Computed values

Compound	Space group	Method	P-type doping limit above the valence-band top [eV]	N-type doping limit below the conduction-band bottom [eV]
RbScO2	P63/mmc, No. 194	the study of doping limits (r2SCAN, against HSE06's band edges)	0.57	1.94
HgZnBeTe3	Imm2, No. 44	the study of doping limits (r2SCAN+rVV10, against HSE06's band edges)	-0.70	0.80